Pt1 S4 Se3 Y8 (R$\bar{3}$m, No. 166) by r2SCAN => interband contribution to ε$_2$ at 0.5 eV 51, interband contribution to ε$_2$ at 0.75 eV 42, interband contribution to ε$_2$ at 1 eV 29, interband contribution to ε$_2$ at 1.25 eV 18, interband contribution to ε$_2$ at 1.5 eV 10, interband contribution to ε$_2$ at 2 eV 6.2